DFT results

## orthorhombic BaTeBr (Immm)
r2SCAN meta-GGA results
volume of the conventional unit cell: 480.7 Å³
number of atoms in the cell: 12

## rhombohedral MgGeN2 (R3m)
r2SCAN meta-GGA results
volume of the conventional unit cell (hexagonal axes, 12 atoms): 143.1 Å³

## cubic magnesium thallium zinc fluoride (MgTl2ZnF6) (Fm-3m)
AM05+U results
volume of the conventional unit cell: 541.3 Å³
number of formula units Z: 4
volume per atom: 13.53 Å³

## rhombohedral gallium niobium fluoride (GaNbF6) (R-3)
r2SCAN+rVV10 results
volume of the conventional unit cell (hexagonal axes, Z = 3): 343.9 Å³

## monoclinic hafnium titanium niobium nitride (Hf2Ti3NbN6) (Cm)
GGA-PBEsol results
volume of the conventional unit cell: 246.3 Å³
number of atoms in the cell: 24

## rutile GeO2
PBE0 results
volume of the conventional unit cell (6 atoms): 55.62 Å³
volume per atom: 9.270 Å³

## rhombohedral indium gallium oxide (InGaO3) (R3c)
PET-OMAD-S (machine-learned potential) results
volume of the conventional unit cell (hexagonal axes): 331.7 Å³
number of formula units Z: 6
volume per atom: 11.06 Å³

## LaRuSi2 (Cmcm)
r2SCAN meta-GGA results
volume of the conventional unit cell (16 atoms): 307.2 Å³

## hexagonal tantalum chromium germanide (TaCrGe) (P-62m)
PET-OMat-S (machine-learned potential) results
volume of the conventional unit cell: 132.4 Å³
number of formula units Z: 3

## Pb4SSe3 (I4/mmm)
GFN1-xTB (tight binding) results
volume of the conventional unit cell: 808.8 Å³
number of formula units Z: 4
volume per atom: 25.27 Å³

## tetragonal Fe2B (I4/mcm)
GGA-PBEsol results
volume of the conventional unit cell: 104.8 Å³
number of atoms in the cell: 12

## monoclinic yttrium scandium oxide (Y3Sc5O4) (C2)
r2SCAN+D3(BJ)-ATM results
volume of the conventional unit cell (24 atoms): 411.9 Å³

## zinc blende CdTe (F-43m)
r2SCAN+rVV10 results
volume of the conventional unit cell: 277.2 Å³
number of atoms in the cell: 8

## galena (PbS) (Fm-3m)
GGA-PBEsol results
volume of the conventional unit cell (Z = 4): 205.5 Å³
volume per atom: 25.69 Å³

## NbMoSe3Te (Pmn21)
r2SCAN+D3(BJ) results
volume of the conventional unit cell (12 atoms): 269.9 Å³

## triclinic titanium oxide (Ti19O30) (P1)
r2SCAN+U results
volume of the conventional unit cell (49 atoms): 533.1 Å³

## trigonal Mo4BCP2 (P-3m1)
GGA-PBE results
volume of the conventional unit cell: 102.6 Å³
number of atoms in the cell: 8
volume per atom: 12.82 Å³

## cubic magnesium platinum antimonide (Mg4Pt3Sb4) (P-43m)
r2SCAN meta-GGA results
volume of the conventional unit cell (11 atoms): 245.0 Å³

## SrNa2SeS (C2/m)
SevenNet-0 (machine-learned potential) results
volume of the conventional unit cell (20 atoms): 534.9 Å³

## trigonal silver gallium sulfide (AgGaS2) (P3m1)
HSE06 hybrid DFT results
volume of the conventional unit cell: 75.91 Å³
number of atoms in the cell: 4

## tetragonal K2HgF2Cl2 (I4/mmm)
PET-MAD-S 1.6 (machine-learned potential) results
volume of the conventional unit cell (Z = 2): 383.4 Å³

## CdInGaSe2Te2 (C2)
HSEsol results
volume of the conventional unit cell: 422.3 Å³
number of formula units Z: 2

## monoclinic lanthanum hafnium zirconium germanide (La4Hf3ZrGe4) (C2/m)
r2SCAN meta-GGA results
volume of the conventional unit cell: 606.4 Å³
number of formula units Z: 2

## ZrSi3 (I4/mmm)
r2SCAN meta-GGA results
volume of the conventional unit cell (Z = 8): 503.4 Å³

## rhombohedral LaPtCu2 intermetallic (R3m)
WC results
volume of the conventional unit cell (hexagonal axes, Z = 3): 225.6 Å³

## cubic Al3Ni intermetallic (Pm-3m)
MACE-MPA-0 (machine-learned potential) results
volume of the conventional unit cell: 55.14 Å³
number of formula units Z: 1

## tetragonal rubidium palladium germanide (RbPd2Ge2) (I4/mmm)
r2SCAN meta-GGA results
volume of the conventional unit cell (Z = 2): 244.3 Å³

## monoclinic strontium vanadium molybdenum germanide (Sr3V2MoGe3) (P21/c)
r2SCAN meta-GGA results
volume of the conventional unit cell (72 atoms): 1737 Å³
volume per atom: 24.13 Å³

## orthorhombic plutonium gallium antimonide (PuGaSb2) (C2221)
r2SCAN meta-GGA results
volume of the conventional unit cell (Z = 4): 417.6 Å³
volume per atom: 26.10 Å³

## W2MoN3 (P-6m2)
SevenNet-0 (machine-learned potential) results
volume of the conventional unit cell: 62.38 Å³
number of atoms in the cell: 6
volume per atom: 10.40 Å³

## monoclinic SiS (C2/m)
rVV10 results
volume of the conventional unit cell (Z = 4): 190.2 Å³
volume per atom: 23.77 Å³

## monoclinic barium copper thorium selenide (Ba2Cu2ThSe5) (C2/m)
r2SCAN+rVV10 results
volume of the conventional unit cell: 525.8 Å³
number of atoms in the cell: 20